Calculated properties

1. V3MoS5Se3 (P3m1), on the lattice of W3MoS5Se3: PBEsol+SOC mean density of states in a window of roughly ±0.4 eV centred on E_F 0.407 states/eV per atom, maximum spin magnetic moment on a single atom 0.744 μ_B, maximum absolute site-resolved orbital moment m_orb 0.010 μ_B